DFT results

| Crystal | Space group | Case | Method | Result |
|---|---|---|---|---|
| monoclinic Li2PbO3 | C2/c | - | Boltzmann equation in r²SCAN | mean phonon Γ/ω at 300 K (r2SCAN BTE) 40.59 % |
| tetragonal TcAlGe | P4/mmm | temperature: 300 | Boltzmann equation in r²SCAN | mean phonon Γ/ω at 300 K (r2SCAN BTE) 0.63 %; relative coherence contribution to the lattice thermal conductivity at 300 K (BTE, r2SCAN) 0.99 % |
| hexagonal FeAl3N4 | P6_3mc | temperature: 300 | Boltzmann equation in r²SCAN | mean phonon Γ/ω at 300 K (r2SCAN BTE) 0.27 %; relative coherence contribution to the lattice thermal conductivity at 300 K (BTE, r2SCAN) 0.40 % |